formula & space group & functional & result \\
\hline
Sn5O6 & P21/c & r2SCAN+rVV10 & volume of the unit cell (Z = 2) 378.4 Å³ \\
magnesium hexafluorostannate (MgSnF6) & #225 & r2SCAN & volume of the unit cell 488.9 Å³; number of atoms in the cell 32 \\
Y2Pd5PtSi & #8 & PBEsol & volume of the unit cell (18 atoms) 308.0 Å³ \\
FeZnAl & Fmm2 & PBEsol & volume of the unit cell (Z = 4) 148.5 Å³ \\